| crystal | space group | theory | result |
|---|---|---|---|
| rhombohedral CaAg₃Te₃ | R3̄, no. 148 | r2SCAN+rVV10 | average Bader volume of Ag 21.7 Å3; average Bader volume of Ca 14.5 Å3; average Bader volume of Te 37.4 Å3 |
| monoclinic La₆Co₃Cu | P2₁/m, no. 11 | r²SCAN | average Bader volume of La 27.8 Å3; average Bader volume of Co 25.2 Å3; average Bader volume of Cu 29.4 Å3 |
| Mg2RuH4 | Cmcm | r²SCAN | average Bader volume of Mg 5.9 Å3; average Bader volume of Ru 22.0 Å3; average Bader volume of H 9.0 Å3 |
| rhombohedral SrPdPtIn | R3m, no. 160 | r²SCAN | average Bader volume of Sr 20.1 Å3; average Bader volume of Pd 24.9 Å3; average Bader volume of Pt 28.8 Å3; average Bader volume of In 22.0 Å3 |
| rhombohedral La₂FeAlO₆ | R3̄, no. 148 | r2SCAN+U | average Bader volume of La 17.1 Å3; average Bader volume of Fe 7.1 Å3; average Bader volume of Al 3.1 Å3; average Bader volume of O 11.9 Å3 |
| rhombohedral Sc₄Co₂RuGa | R3̄m, no. 166 | r²SCAN | average Bader volume of Sc 10.9 Å3; average Bader volume of Co 20.2 Å3; average Bader volume of Ru 25.7 Å3; average Bader volume of Ga 24.2 Å3 |
| Ti2MnAg | P4/mmm | r²SCAN | average Bader volume of Ti 11.0 Å3; average Bader volume of Mn 17.0 Å3; average Bader volume of Ag 21.5 Å3 |
| Ag7Zn2Al3 | P2/m | r²SCAN | average Bader volume of Ag 18.7 Å3; average Bader volume of Zn 15.0 Å3; average Bader volume of Al 12.8 Å3 |
| hexagonal ScHfN₂ | P6₃/mmc, no. 194 | r²SCAN | average Bader volume of Sc 9.6 Å3; average Bader volume of Hf 10.6 Å3; average Bader volume of N 13.0 Å3 |
| triclinic Nb₄CoRh₅ | P1̄, no. 2 | r²SCAN | average Bader volume of Nb 13.2 Å3; average Bader volume of Co 12.9 Å3; average Bader volume of Rh 16.8 Å3 |
| orthorhombic CsHgPuS₃ | Cmcm, no. 63 | r2SCAN+rVV10 | average Bader volume of Cs 37.1 Å3; average Bader volume of Hg 22.7 Å3; average Bader volume of Pu 20.4 Å3; average Bader volume of S 31.1 Å3 |
| orthorhombic Rb₂FeGaSe₄ | Fddd, no. 70 | r2SCAN+rVV10 | average Bader volume of Rb 29.6 Å3; average Bader volume of Fe 13.1 Å3; average Bader volume of Ga 14.0 Å3; average Bader volume of Se 39.1 Å3 |
| SrRuO3 | C2221 | r²SCAN | average Bader volume of Sr 16.1 Å3; average Bader volume of Ru 10.4 Å3; average Bader volume of O 12.3 Å3 |
| triclinic CrTiO₃ | P1, no. 1 | r2SCAN+U | average Bader volume of Cr 7.8 Å3; average Bader volume of Ti 8.1 Å3; average Bader volume of O 11.8 Å3 |
| triclinic C₁₅H₁₁CuN₁₁ | P1̄, no. 2 | r2SCAN+rVV10 | average Bader volume of Cu 9.9 Å3; average Bader volume of C 9.9 Å3; average Bader volume of N 13.9 Å3; average Bader volume of H 6.0 Å3 |
| tetragonal KSb₄F₁₃ | I4/m, no. 87 | r2SCAN+rVV10 | average Bader volume of K 17.2 Å3; average Bader volume of Sb 17.8 Å3; average Bader volume of F 14.2 Å3 |